AlBN2 in Pca21, orthorhombic
functional: DFT (PBEsol)
unit cell volume: 125.3 Å³
number of atoms in the cell: 16

KMgAs in P4/nmm
functional: DFT (PBE)
unit cell volume: 164.8 Å³
number of atoms in the cell: 6
volume per atom: 27.47 Å³

monazite-type europium(III) phosphate
functional: revPBE
unit cell volume: 307.9 Å³
number of formula units Z: 4

AuH3Nb3 in Pm-3n, cubic
functional: DFT (r2SCAN)
unit cell volume (Z = 2): 158.9 Å³
volume per atom: 11.35 Å³

CdF4Sr in R-3m, rhombohedral
functional: DFT (PBEsol)
unit cell volume (hexagonal axes): 260.9 Å³
number of formula units Z: 3

GaTaO4 in Cmmm
functional: MACE-MPA-0 (machine-learned potential)
unit cell volume (Z = 2): 135.8 Å³
volume per atom: 11.32 Å³

Ge2NSc2Ti2 in I4/mmm, tetragonal
functional: PET-MAD-S 1.6 (machine-learned potential)
unit cell volume (Z = 2): 230.6 Å³

N4Sr2TiZr in P4mm, tetragonal
functional: PET-MAD-S 1.6 (machine-learned potential)
unit cell volume: 126.4 Å³
number of atoms in the cell: 8
volume per atom: 15.80 Å³

Sr4BrCl7 in P-43m
functional: DFT (r2SCAN)
unit cell volume: 350.2 Å³
number of formula units Z: 1

InSSc2 in R3m, rhombohedral
functional: N12
unit cell volume (hexagonal axes): 241.6 Å³
number of atoms in the cell: 12

O9P2Ti2 in P21/c, monoclinic
functional: MACE-MPA-0 (machine-learned potential)
unit cell volume: 843.0 Å³
number of formula units Z: 4
volume per atom: 16.21 Å³

Cd2Hg6SSe3Te4 in Pm, monoclinic
functional: DFT (r2SCAN)
unit cell volume: 511.0 Å³
number of atoms in the cell: 16

Se2SrTeTl4 in I4/mcm, tetragonal
functional: r²SCAN+rVV10
unit cell volume (32 atoms): 975.0 Å³
volume per atom: 30.47 Å³

33R-SiC in R3m
functional: EDIP (force field)
unit cell volume (hexagonal axes, 66 atoms): 684.9 Å³
volume per atom: 10.38 Å³

AgTi in P4/mmm, tetragonal
functional: rev-vdW-DF2
unit cell volume (Z = 1): 33.24 Å³

Cu3Sb4Sc3 in I-43d, cubic
functional: DFT (r2SCAN)
unit cell volume (Z = 4): 799.6 Å³
volume per atom: 19.99 Å³

manganese trifluoride (MnF3) in Pm-3m, cubic
functional: r²SCAN+rVV10
unit cell volume (4 atoms): 55.56 Å³
volume per atom: 13.89 Å³

hafnium monosulfide (HfS) in P63/mmc, hexagonal
functional: HISS
unit cell volume (Z = 2): 66.94 Å³
volume per atom: 16.74 Å³

BO9Pr3W in P63, hexagonal
functional: DFT (r2SCAN)
unit cell volume (28 atoms): 371.8 Å³
volume per atom: 13.28 Å³

cesium tetrafluoroaluminate (CsAlF4) in P4/mmm, tetragonal
functional: DFT-LDA
unit cell volume (Z = 1): 85.14 Å³

Ba2N3V in Cmce, orthorhombic
functional: DFT (r2SCAN)
unit cell volume (48 atoms): 885.6 Å³

CoGe2La in Cmcm, orthorhombic
functional: DFT (r2SCAN)
unit cell volume (16 atoms): 310.4 Å³

Ag8Ga in I4/mmm
functional: SG4
unit cell volume: 297.5 Å³
number of atoms in the cell: 18
volume per atom: 16.53 Å³

O6TiU2 in P2/c, monoclinic
functional: DFT (r2SCAN)
unit cell volume (18 atoms): 227.2 Å³

Ge3S2Se6Sn in Pm, monoclinic
functional: rev-vdW-DF2
unit cell volume: 280.8 Å³
number of atoms in the cell: 12

monoclinic Bi2Rh
functional: DFT (PBEsol)
unit cell volume (Z = 4): 290.3 Å³
volume per atom: 24.20 Å³

W3MoS3Se5 in P3m1
functional: HSE06+D3(BJ)
unit cell volume (12 atoms): 216.7 Å³

braunite (Mn7O12Si)
functional: PBE+U
unit cell volume: 1755 Å³
number of atoms in the cell: 160

F3InNb in Pm-3m, cubic
functional: vdW-DF3-opt1
unit cell volume: 77.60 Å³
number of formula units Z: 1
volume per atom: 15.52 Å³

Co3Ge2Ni3Si2 in Cm, monoclinic
functional: DFT (PBEsol)
unit cell volume (Z = 2): 240.7 Å³

TbMnSi in Pnma
functional: DFT (r2SCAN)
unit cell volume: 230.8 Å³
number of atoms in the cell: 12

NZr2 in I41/amd, tetragonal
functional: DFT (r2SCAN)
unit cell volume (12 atoms): 197.0 Å³